Calculated properties

When HfZr2As3 (Immm) is calculated with r²SCAN, the energy above the ground-state hull is 73 meV/atom, the E_coh per atom is 5.59 eV per atom, the D(EF) is 0.46 per eV per atom, the bare electronic specific heat coefficient γ is 6.48 mJ/(mol K²), the theoretical density is 8.05 g/cc and the DFT+SOC formation energy is -1.200 eV per atom.
When monoclinic Tl₂Mn₃O₈ (C2/m, No. 12) is calculated with r2SCAN+U, the energy above the ground-state hull is 54 meV/atom, the D(EF) is 0.10 per eV per atom, the bare electronic specific heat coefficient γ is 3.0 mJ/(mol K²), the theoretical density is 7.41 g/cc and the DFT+SOC formation energy is -1.499 eV per atom.
When Sc2AgGa2 (C2/m) is calculated with r²SCAN, the energy above the ground-state hull is 30 meV/atom, the E_coh per atom is 3.85 eV per atom, the D(EF) is 0.51 per eV per atom, the bare electronic specific heat coefficient γ is 6.00 mJ/(mol K²) and the theoretical density is 5.84 g/cc.
When tetragonal CaAu₂Zn₄ (P4₂/mnm, No. 136) is calculated with r²SCAN, the energy above the ground-state hull is 0.0 meV/atom, the E_coh per atom is 2.56 eV per atom, the D(EF) is 0.30 per eV per atom, the bare electronic specific heat coefficient γ is 4.97 mJ/(mol K²), the theoretical density is 9.27 g/cc and the DFT+SOC formation energy is -0.452 eV per atom.
When monoclinic Sr₂ZnAl (P2₁/m, No. 11) is calculated with r²SCAN, the energy above the ground-state hull is 25 meV/atom, the E_coh per atom is 2.37 eV per atom, the D(EF) is 0.54 per eV per atom, the bare electronic specific heat coefficient γ is 5.08 mJ/(mol K²) and the theoretical density is 3.43 g/cc.
When La2MnPt3Ga4 (P-4m2) is calculated with r²SCAN, the energy above the ground-state hull is 23 meV/atom, the E_coh per atom is 4.90 eV per atom, the D(EF) is 0.62 per eV per atom, the bare electronic specific heat coefficient γ is 14.6 mJ/(mol K²), the theoretical density is 10.12 g/cc and the DFT+SOC formation energy is -0.938 eV per atom.
When ScAg2Au (Pmmn) is calculated with r²SCAN, the energy above the ground-state hull is 44 meV/atom, the E_coh per atom is 3.72 eV per atom, the D(EF) is 0.39 per eV per atom, the bare electronic specific heat coefficient γ is 3.68 mJ/(mol K²), the theoretical density is 10.55 g/cc and the DFT+SOC formation energy is -0.431 eV per atom.
We ran r²SCAN on tetragonal Nb₉Ni₄Ge (I4/mcm, No. 140) and found that its energy above the ground-state hull is 20 meV/atom, its E_coh per atom is 5.97 eV per atom, its D(EF) is 0.93 per eV per atom, its bare electronic specific heat coefficient γ is 30.7 mJ/(mol K²) and its theoretical density is 8.73 g/cc.
We ran r²SCAN on monoclinic Ba₄ZnSn (C2/c, No. 15) and found that its energy above the ground-state hull is 80 meV/atom, its E_coh per atom is 2.53 eV per atom, its D(EF) is 0.43 per eV per atom, its bare electronic specific heat coefficient γ is 6.00 mJ/(mol K²), its theoretical density is 4.34 g/cc and its DFT+SOC formation energy is -0.380 eV per atom.
We ran r²SCAN on monoclinic BaNiP (P2₁/c, No. 14) and found that its energy above the ground-state hull is 0.0 meV/atom, its E_coh per atom is 4.37 eV per atom, its D(EF) is 0.03 per eV per atom, its bare electronic specific heat coefficient γ is 0.21 mJ/(mol K²) and its theoretical density is 5.59 g/cc.
We ran r2SCAN+rVV10 on Y5BiSe4 (C2/m) and found that its energy above the ground-state hull is 22 meV/atom, its E_coh per atom is 5.35 eV per atom, its D(EF) is 0.48 per eV per atom, its bare electronic specific heat coefficient γ is 11.3 mJ/(mol K²), its theoretical density is 6.42 g/cc and its DFT+SOC formation energy is -1.834 eV per atom.
When TiIr4Al5 (P4/mmm) is calculated with r²SCAN, the energy above the ground-state hull is 63 meV/atom, the E_coh per atom is 6.03 eV per atom, the D(EF) is 0.21 per eV per atom, the bare electronic specific heat coefficient γ is 5.0 mJ/(mol K²), the theoretical density is 11.3 g/cc and the DFT+SOC formation energy is -0.898 eV per atom.
When tetragonal WCrIr₆ (P4/mmm, No. 123) is calculated with r²SCAN, the energy above the ground-state hull is 2 meV/atom, the E_coh per atom is 7.08 eV per atom, the D(EF) is 0.55 per eV per atom, the bare electronic specific heat coefficient γ is 10.32 mJ/(mol K²), the theoretical density is 20.32 g/cc and the DFT+SOC formation energy is -0.303 eV per atom.
When tetragonal MgZr₂Pd₃ (P4/mmm, No. 123) is calculated with r²SCAN, the energy above the ground-state hull is 54 meV/atom, the E_coh per atom is 4.87 eV per atom, the D(EF) is 0.69 per eV per atom, the bare electronic specific heat coefficient γ is 9.78 mJ/(mol K²) and the theoretical density is 8.19 g/cc.
When tetragonal Ag₂CuPTe₄ (I4̄, No. 82) is calculated with r2SCAN+rVV10, the energy above the ground-state hull is 88 meV/atom, the E_coh per atom is 2.99 eV per atom, the D(EF) is 0.013 per eV per atom, the bare electronic specific heat coefficient γ is 0.24 mJ/(mol K²), the theoretical density is 6.04 g/cc and the DFT+SOC formation energy is 0.021 eV per atom.
We ran r²SCAN on SrCa3Rh (Pm-3m) and found that its energy above the ground-state hull is 35 meV/atom, its E_coh per atom is 2.91 eV per atom, its D(EF) is 0.73 per eV per atom, its bare electronic specific heat coefficient γ is 8.65 mJ/(mol K²) and its theoretical density is 2.86 g/cc.
When cubic YHfRu₂ (Fm3̄m, No. 225) is calculated with r²SCAN, the energy above the ground-state hull is 52 meV/atom, the E_coh per atom is 6.32 eV per atom, the D(EF) is 0.40 per eV per atom, the bare electronic specific heat coefficient γ is 3.76 mJ/(mol K²), the theoretical density is 10.82 g/cc and the DFT+SOC formation energy is -0.555 eV per atom.
We ran r²SCAN on tetragonal Ca₂Rh₄AgSb₃ (P4̄m2, No. 115) and found that its energy above the ground-state hull is 62 meV/atom, its E_coh per atom is 4.29 eV per atom, its D(EF) is 0.56 per eV per atom, its bare electronic specific heat coefficient γ is 13.1 mJ/(mol K²), its theoretical density is 7.77 g/cc and its DFT+SOC formation energy is -0.638 eV per atom.
When hexagonal SrGaSn (P6₃/mmc, No. 194) is calculated with r²SCAN, the energy above the ground-state hull is 0.0 meV/atom, the E_coh per atom is 3.27 eV per atom, the D(EF) is 0.17 per eV per atom, the bare electronic specific heat coefficient γ is 1.20 mJ/(mol K²), the theoretical density is 5.38 g/cc and the DFT+SOC formation energy is -0.636 eV per atom.
We ran r²SCAN on tetragonal FeNi₉In₂ (P4/mmm, No. 123) and found that its energy above the ground-state hull is 50 meV/atom, its E_coh per atom is 4.35 eV per atom, its D(EF) is 0.54 per eV per atom, its bare electronic specific heat coefficient γ is 15.1 mJ/(mol K²) and its theoretical density is 9.34 g/cc.
When cubic Zr₄Co₇Ge₆ (Im3̄m, No. 229) is calculated with r²SCAN, the energy above the ground-state hull is 0.0 meV/atom, the E_coh per atom is 5.19 eV per atom, the D(EF) is 0.40 per eV per atom, the bare electronic specific heat coefficient γ is 16.0 mJ/(mol K²) and the theoretical density is 8.32 g/cc.
When CrCoGe (P63/mmc) is calculated with r²SCAN, the energy above the ground-state hull is 41 meV/atom, the E_coh per atom is 4.11 eV per atom, the D(EF) is 0.73 per eV per atom, the bare electronic specific heat coefficient γ is 5.19 mJ/(mol K²) and the theoretical density is 8.14 g/cc.
When hexagonal AuSb (P6₃/mmc, No. 194) is calculated with r²SCAN, the energy above the ground-state hull is 60 meV/atom, the E_coh per atom is 2.97 eV per atom, the D(EF) is 0.42 per eV per atom, the bare electronic specific heat coefficient γ is 1.98 mJ/(mol K²), the theoretical density is 11.16 g/cc and the DFT+SOC formation energy is 0.011 eV per atom.
We ran r²SCAN on monoclinic Au₈InSi₂ (C2/m, No. 12) and found that its energy above the ground-state hull is 52 meV/atom, its E_coh per atom is 3.57 eV per atom, its D(EF) is 0.28 per eV per atom, its bare electronic specific heat coefficient γ is 7.4 mJ/(mol K²), its theoretical density is 14.28 g/cc and its DFT+SOC formation energy is -0.020 eV per atom.
We ran r2SCAN+rVV10 on tetragonal Ag₂CuTeSe₄ (I4̄, No. 82) and found that its energy above the ground-state hull is 112 meV/atom, its E_coh per atom is 2.97 eV per atom, its D(EF) is 0.55 per eV per atom, its bare electronic specific heat coefficient γ is 10.40 mJ/(mol K²), its theoretical density is 5.80 g/cc and its DFT+SOC formation energy is 0.006 eV per atom.
We ran r2SCAN+rVV10 on HfTeSe (P21/m) and found that its energy above the ground-state hull is 10 meV/atom, its E_coh per atom is 5.22 eV per atom, its D(EF) is 0.016 per eV per atom, its bare electronic specific heat coefficient γ is 0.12 mJ/(mol K²), its theoretical density is 7.45 g/cc and its DFT+SOC formation energy is -1.250 eV per atom.
When LaPdCuSn2 (P21/m) is calculated with r²SCAN, the energy above the ground-state hull is 0.0 meV/atom, the E_coh per atom is 4.38 eV per atom, the D(EF) is 0.43 per eV per atom, the bare electronic specific heat coefficient γ is 5.05 mJ/(mol K²), the theoretical density is 8.20 g/cc and the DFT+SOC formation energy is -0.688 eV per atom.
When hexagonal ZrCo₅Si₃ (P6₃/m, No. 176) is calculated with r²SCAN, the energy above the ground-state hull is 9 meV/atom, the E_coh per atom is 5.33 eV per atom, the D(EF) is 0.47 per eV per atom, the bare electronic specific heat coefficient γ is 9.99 mJ/(mol K²) and the theoretical density is 7.22 g/cc.
When Ag2MnInSe4 (I-4) is calculated with r2SCAN+rVV10, the energy above the ground-state hull is 57 meV/atom, the E_coh per atom is 3.37 eV per atom, the D(EF) is 0.40 per eV per atom, the bare electronic specific heat coefficient γ is 7.52 mJ/(mol K²) and the theoretical density is 5.59 g/cc.
We ran r²SCAN on monoclinic Ni₈PtB₂ (C2/m, No. 12) and found that its energy above the ground-state hull is 98 meV/atom, its E_coh per atom is 5.13 eV per atom, its D(EF) is 0.79 per eV per atom, its bare electronic specific heat coefficient γ is 20.6 mJ/(mol K²), its theoretical density is 10.11 g/cc and its DFT+SOC formation energy is -0.108 eV per atom.
We ran r²SCAN on cubic Nb₄Co₂N (Fd3̄m, No. 227) and found that its energy above the ground-state hull is 0.0 meV/atom, its E_coh per atom is 6.24 eV per atom, its D(EF) is 0.57 per eV per atom, its bare electronic specific heat coefficient γ is 9.45 mJ/(mol K²) and its theoretical density is 8.57 g/cc.
When tetragonal Mg₆PtZn (I4/mmm, No. 139) is calculated with r²SCAN, the energy above the ground-state hull is 65 meV/atom, the E_coh per atom is 2.45 eV per atom, the D(EF) is 0.28 per eV per atom, the bare electronic specific heat coefficient γ is 5.36 mJ/(mol K²), the theoretical density is 4.42 g/cc and the DFT+SOC formation energy is -0.266 eV per atom.